DFT results

Calculations on (In<sub>2</sub>O<sub>3</sub>)<sub>0.219</sub>(ZnO)<sub>0.438</sub>(Ga<sub>2</sub>O<sub>3</sub>)<sub>0.203</sub>(Al<sub>2</sub>O<sub>3</sub>)<sub>0.141</sub> glass with r²SCAN+rVV10 (remark: a learned potential made the glass) yield a density of 5.47 g/cc. With r²SCAN+U, we obtain for CaFe3Ti4O12 [Im-3] a density of 4.69 g/cc and a decomposition energy ΔE<sub>d</sub> (compound minus competing phases) of 29 meV/atom.